{"formula": "InAl4P5", "sg": "I-4", "xc": "DFT-PBEsol", "volume of the unit cell [Å³]": 426.2, "number of formula units Z": 2}
{"formula": "Be5Si2N6", "sg": "#51", "xc": "DFT-HSE06", "volume of the unit cell (26 atoms) [Å³]": 197.1}
{"formula": "Ge2Sc2SeTe4", "sg": "#8", "xc": "DFT-PBEsol", "volume of the unit cell (Z = 2) [Å³]": 482.6, "volume per atom [Å³]": 26.81}
{"formula": "BaMg5Cd2", "sg": "#71", "xc": "DFT-r2SCAN", "volume of the unit cell [Å³]": 434.5, "number of formula units Z": 2}
{"formula": "ScPd6Cu", "sg": "#123", "xc": "DFT-r2SCAN", "volume of the unit cell (8 atoms) [Å³]": 119.6}
{"formula": "Rb2SnF6", "sg": "P-3m1", "xc": "CHGNet 0.3.0 (machine-learned potential)", "volume of the unit cell (Z = 1) [Å³]": 166.7}
{"formula": "Li2NdGa", "sg": "#225", "xc": "DFT-r2SCAN", "volume of the unit cell [Å³]": 306.2, "number of formula units Z": 4}
{"formula": "MgZn2SeTe2", "sg": "#119", "xc": "DFT-PBEsol", "volume of the unit cell [Å³]": 331.3, "number of formula units Z": 2}
{"formula": "Ni3Al4", "sg": "#12", "xc": "EAM (force field)", "volume of the unit cell (14 atoms) [Å³]": 194.6}
{"formula": "Th3P4", "sg": "I-43d", "xc": "r²SCAN+rVV10", "volume of the unit cell [Å³]": 647.9, "number of atoms in the cell": 28, "volume per atom [Å³]": 23.14}
{"formula": "GaAl3PAs3", "sg": "#25", "xc": "AM05", "volume of the unit cell [Å³]": 178.2, "number of formula units Z": 1}
{"formula": "ThPbS3", "sg": "#11", "xc": "DFT-PBEsol", "volume of the unit cell [Å³]": 247.6, "number of formula units Z": 2}
{"formula": "cubic perovskite BaNbO3", "sg": "#221", "xc": "DFT-PBEsol", "volume of the unit cell (Z = 1) [Å³]": 67.87}
{"formula": "beta-MnO2", "xc": "r²SCAN+U", "volume of the unit cell (Z = 2) [Å³]": 55.44, "volume per atom [Å³]": 9.240}
{"formula": "LiNbIrTl", "sg": "F-43m", "xc": "DFT-r2SCAN", "volume of the unit cell [Å³]": 259.6, "number of atoms in the cell": 16}
{"formula": "MgCdHgS3", "sg": "#44", "xc": "DFT-r2SCAN", "volume of the unit cell (12 atoms) [Å³]": 295.9}
{"formula": "ZrV3N4", "sg": "#221", "xc": "DFT-r2SCAN", "volume of the unit cell [Å³]": 77.18, "number of formula units Z": 1}
{"formula": "AgIn2", "sg": "I4/mmm", "xc": "DFT-PBE", "volume of the unit cell [Å³]": 141.6, "number of atoms in the cell": 6}
{"formula": "CsTmCoS3", "sg": "#63", "xc": "DFT-PBE", "volume of the unit cell (24 atoms) [Å³]": 637.2}
{"formula": "YAgS2", "sg": "#10", "xc": "mBEEF", "remark": "doubtful: this method may have relaxed the cell to another structure than the given one", "volume of the unit cell [Å³]": 195.1, "number of formula units Z": 2}
{"formula": "zircon GdVO4", "xc": "SevenNet-l3i5 (machine-learned potential)", "volume of the unit cell (24 atoms) [Å³]": 342.1}
{"formula": "Cd2ZnTe3", "sg": "#164", "xc": "vdW-DF-cx", "volume of the unit cell [Å³]": 157.9, "number of atoms in the cell": 6}
{"formula": "ordered GaSe0.75S0.25", "sg": "#186", "xc": "SevenNet-0+D3(BJ) (machine-learned potential)", "volume of the unit cell [Å³]": 384.1, "number of atoms in the cell": 16}
{"formula": "TaAs", "sg": "R3m", "xc": "DFT-HSE06", "volume of the unit cell (hexagonal axes, 12 atoms) [Å³]": 208.7}
{"formula": "AgIn3As2Se2", "sg": "P-4m2", "xc": "DFT-PBEsol", "volume of the unit cell (Z = 1) [Å³]": 222.3, "volume per atom [Å³]": 27.79}
{"formula": "CrSi2-type WAl2", "sg": "P6222", "xc": "DFT-PBEsol", "volume of the unit cell (9 atoms) [Å³]": 136.1}
{"formula": "KAg2VSe4", "sg": "#121", "xc": "DFT-PBE", "volume of the unit cell [Å³]": 445.8, "number of atoms in the cell": 16, "volume per atom [Å³]": 27.86}
{"formula": "2H-WSSe", "xc": "PBE+D3(BJ)", "volume of the unit cell (6 atoms) [Å³]": 111.3}
{"formula": "YZrN2", "sg": "#123", "xc": "DFT-PBEsol", "volume of the unit cell [Å³]": 51.51, "number of atoms in the cell": 4, "volume per atom [Å³]": 12.88}
{"formula": "TiHfPtSe6", "sg": "P312", "xc": "optB88-vdW", "volume of the unit cell [Å³]": 217.2, "number of formula units Z": 1}
{"formula": "Ag2Cu3In", "sg": "P-62m", "xc": "DFT (LDA)", "volume of the unit cell [Å³]": 85.33, "number of formula units Z": 1}
{"formula": "In2ScAlO6", "sg": "#123", "xc": "MACE-MPA-0 (machine-learned potential)", "volume of the unit cell [Å³]": 120.1, "number of atoms in the cell": 10}